Simulation summary

r2SCAN gives HgMgSeTe (space group P3m1, trigonal) a ΔH_f of -0.7 eV atom⁻¹.
HSE06 gives Si4Ge2SnC (space group Cm, monoclinic) a ΔH_f of 0.4 eV atom⁻¹.
r2SCAN+rVV10 gives Co5Ga3As2 (space group R-3m) (no spin) a ΔH_f of 0.1 eV atom⁻¹.
LDA gives Al5AgTa2 (space group P4/mmm, tetragonal) (remark: doubtful: it includes the strain energy of another functional's geometry) a ΔH_f of -0.1 eV atom⁻¹.
r2SCAN gives Pt3NiCoMo2 (space group P21/m, monoclinic) a ΔH_f of -0.2 eV atom⁻¹.
r2SCAN gives Ni2MnMgC (space group P4/mmm, tetragonal) a ΔH_f of -0.1 eV atom⁻¹.
r2SCAN gives Bi5GaPd4 (space group C2/m, monoclinic) a ΔH_f of -0.2 eV atom⁻¹.
r2SCAN predicts that Mo4NbHf (space group F-43m, cubic) has a ΔH_f of -0.1 eV atom⁻¹.
r2SCAN gives Mg3BeTe4 (space group I-42m, tetragonal) a ΔH_f of -0.9 eV atom⁻¹.
r2SCANh predicts that TaRbS5 (space group P21/c, monoclinic) has a ΔH_f of -1.0 eV atom⁻¹.
r2SCAN gives CuPt2Cr (space group Pmmm, orthorhombic) a ΔH_f of -0.3 eV atom⁻¹.
PET-MAD-S 1.6 (machine-learned potential) predicts that ZrTiSn (space group P4/nmm) has a ΔH_f of -0.5 eV atom⁻¹.